DFT results

Task: estimate the DFT-r2SCAN result for Cs₄Mg₃CdF₁₂ (No. 166).
Answer: volume 16.6 Å³ per atom

Task: estimate the DFT-r2SCAN result for InAs₃O₉ (No. 9).
Answer: elastic constant (C44) 28.5 GPa, elastic constant (C55) 23.4 GPa, elastic constant (C66) 36.3 GPa, elastic constant (C15) -10.2 GPa, elastic constant (C25) -2.2 GPa and elastic constant (C35) -3.6 GPa

Q: What does r2SCAN+rVV10 give for tantalum pentoxide (No. 12)?
A: The largest Pockels coefficient is 0.00 pm/V, the largest n3r is 0.00 pm/V and the largest n3r over the permittivity along the field is 0.00 pm/V.

Q: What does DFT-r2SCAN give for AlTa₄Se₈ (No. 216)?
A: The permittivity at 633 nm (ε1) is 11 and the permittivity at 633 nm (ε2) is 7.6.

Q: What does DFT-r2SCAN give for ZrTaFeRu (No. 99)?
A: The net moment is 0.26 μB per atom.

Task: estimate the DFT-r2SCAN result for Y6Ag5In (Cmmm).
Answer: plasma frequency 3.27 eV, rms Fermi velocity 4.11 ×10⁵ m/s, resistivity times mean free path 20.3 ×10⁻¹⁶ Ω m², lowest plasma frequency 3.00 eV, highest plasma frequency 3.41 eV and resistivity times mean free path along best axis 19.1 ×10⁻¹⁶ Ω m²

Q: What does DFT-r2SCAN give for HfFe₄Ni₁₅ (No. 123)?
A: The states at the Fermi level per eV per atom of its element (Hf 5d) is 0.22, the states at the Fermi level per eV per atom of its element (Fe 3d) is 0.24 and the states at the Fermi level per eV per atom of its element (Ni 3d) is 0.58.

Task: estimate the DFT-PBEsol result for WAlSe₄ (No. 65).
Answer: density of states within about 0.2 eV of the Fermi level 0.702 states/eV per atom

Q: What does DFT-HSE06 give for Cd₅O₂(PO₄)₂ (No. 14)?
A: The calculated band gap is 3.11 eV.

Task: estimate the DD-RSH-CAM result for AlB₂N₃ (No. 156).
Answer: calculated smallest direct gap 6.684 eV

Task: estimate the DFT-r2SCAN result for Y₂Rh₂Zn (No. 71).
Answer: shear modulus 35.5 GPa, Young's modulus 96.4 GPa, Poisson ratio 0.36, density 7.54 g/cm³, hydrostatic bulk modulus 112 GPa and universal anisotropy index 0.83

Task: estimate the DFT-HSE06 result for a Fᵢ center in non-crystalline N₁₈.₁₈O₄₅.₄₅Si₃₆.₃₆ (mean over sites) (remark: this method missed its lab check in oxides; a learned potential made the glass; HSE06 spreads holes too much in silica; only 1 of 6 sites gave a value).
Answer: vertical level above valence band (charge -1 to 0) 0.24 eV and vertical level below conduction band (charge -1 to 0) 5.71 eV

Task: estimate the at 0 K, r2SCAN+rVV10 result for SrGeSe₂ (No. 26).
Answer: largest clamped Pockels coefficient r 5.82 pm/V, largest clamped n³r 176.1 pm/V and clamped n³r over the permittivity along the field in the best direction 7.69 pm/V

Task: estimate the DFT-r2SCAN result for Sc₈GeAs₃Te₄ (No. 166).
Answer: energy of formation -1.44 eV per atom

Task: estimate the DFT-r2SCAN result for Gd2O2Se (P-3m1) (at 300 K).
Answer: frequency below which heat is carried (50%) 77 cm-1 and frequency below which heat is carried (90%) 129 cm-1

Q: What does DFT-PBEsol give for Nb₄MoSi₃C₈ (No. 156) (+1.6% biaxial strain in the (0001) plane, other dimensions held)?
A: The energy relative to the unstrained cell is 8.456 meV/atom and the mean in-plane stress, positive in tension is 6.862 GPa.

Q: What does DFT-r2SCAN give for Pd₅SiBi (No. 123)?
A: The unscreened plasma energy of free electrons is 4.30 eV, the least unscreened plasma energy over polarisations is 4.18 eV, the plasmonic quality −ε1/ε2 at 633 nm is 0.29, the sunlight absorbed by an opaque piece is 38 %, the daylight through a 10 nm film is 24 % and the width of hyperbolic range is 0.00 eV.

Task: estimate the r2SCAN+U result for Sr₂NiRhO₆ (No. 87).
Answer: highest phonon frequency 710 cm-1, mean phonon frequency 307 cm-1, Debye temperature of the mean phonon frequency 588 K, widest phonon gap 77 cm-1, zero point energy 57.0 meV/atom and isochoric specific heat at 298 K 0.468 J/(g K)

Q: What does r2SCAN shifted to the HSE06 gap + SOC give for Sr₂CdBiSb (No. 36)?
A: The refractive index at long wavelengths is 3.59, the electronic permittivity is 12.9, the refractive index at 589 nm is 4.20, the birefringence at long wavelengths is 0.132, the birefringence at 589 nm is 0.289 and the onset of direct absorption at 1 per μm is 0.35 eV.

Q: What does DFT-HSE06 give for TaIrCoAl (R3m)?
A: The largest spin moment on one atom is 1.814 μB.

Q: What does DFT-r2SCAN give for Sr₂PtTiO₆ (No. 14) (at 600 K)?
A: The lattice thermal conductivity within one 100 nm grain (a) is 2.1 W/(m K), the lattice thermal conductivity within one 100 nm grain (b) is 2.1 W/(m K) and the lattice thermal conductivity within one 100 nm grain (c) is 1.9 W/(m K).

Q: What does r2SCAN+U give for CuRuO4 (P21/c)?
A: The states at the Fermi level per eV per atom of its element (Cu 3d) is 0.092, the states at the Fermi level per eV per atom of its element (Ru 4d) is 0.51 and the states at the Fermi level per eV per atom of its element (O 2p) is 0.19.

Task: estimate the DFT-r2SCAN result for ZnGa₂GeN₄ (No. 82) (temperature: 300).
Answer: lattice thermal conductivity along c at 300 K by the Boltzmann equation in r2SCAN 85.70 W/(m K)

Q: What does r2SCAN+rVV10 give for NaSn₂Sb₂ (No. 166)?
A: The colour CIELAB (L*) is 74, the colour CIELAB (a*) is 4, the colour CIELAB (b*) is -8 and the colour CIELAB (C*) is 10.